Computed values

Calculations on Mn2As2O7 (C2/m) with optB86b-vdW (remark: not the ground state) yield a maximum site-projected spin moment of 4.466 μ_B.
With r²SCAN, we obtain for AgGa4 (Cmcm) an Ag 4d partial density of states at the Fermi level per eV per Ag atom of 0.053, a Ga 4s partial density of states at the Fermi level per eV per Ga atom of 0.053 and a Ga 4p partial density of states at the Fermi level per eV per Ga atom of 0.28.
With r²SCAN, we obtain for Co2Al2Si (P-3m1) (ε = +2% along [0001], all other strain components zero) a lowest Γ-point phonon frequency excluding acoustic modes (imaginary reported as negative) of 224.2 cm^-1.
With r²SCAN, we obtain for Sr2Pd4Sn3Bi (P-4m2) a Drude plasma frequency of 4.53 eV, an RMS Fermi velocity of 6.36 ×10⁵ m/s, a ρλ of 16.0 ×10⁻¹⁶ Ω m², an ω_p,min of 2.79 eV, a largest intraband plasma frequency of 5.18 eV and a resistivity–mean free path product along the best axis of 12.1 ×10⁻¹⁶ Ω m².
With r²SCAN, we obtain for TaNbFe2 (P4/mmm) a Re ε_r at 633 nm wavelength of 3.2 and an imaginary part of the dielectric function at 633 nm of 23.
With HSE06 + SOC, we obtain for electrons in Sr4AsNTe (Cmcm) a S (300 K, doping 1e+18 cm⁻³) of -364 uV/K, a S (300 K, doping 1e+19 cm⁻³) of -178 uV/K and a S (300 K, doping 1e+20 cm⁻³) of -54 uV/K.
Calculations on the point defect Al_N in wurtzite AlN with r²SCAN with HSE06 band edges yield an E(0/+1) - E_VBM of 3.70 eV, an E_CBM - E(0/+1) of 1.90 eV, an E(−1/0) - E_VBM of 4.16 eV, an E_CBM - E(−1/0) of 1.44 eV, an E(−2/−1) - E_VBM of 4.80 eV and an E_CBM - E(−2/−1) of 0.80 eV.
Calculations on a (001) slab of CsSrPO4 (P2_1/m) with r²SCAN yield a surface ionization energy of 4.36 eV.